Simulation summary

Crystal; Symmetry; Method; Result
Na3Sc2AlO6; C2/m; r²SCAN; "mean Bader charge on sodium atoms 0.86 e; mean Bader charge on scandium atoms 2.05 e; mean Bader charge on aluminum atoms 2.57 e; mean Bader charge on oxygen atoms -1.54 e"
orthorhombic CdInCrS4; Imma, No. 74; r²SCAN; "E_hull 24 meV atom⁻¹; cohesive energy Ec 3.57 eV atom⁻¹; mass per unit volume 4.54 g cm⁻³"